Compound, Space group, Method, Remark, Heat of formation [eV/atom]
La₄Ni₆Pt₂SiGe₇, I-42m, AM05, doubtful: it includes the strain energy of another functional's geometry, -0.8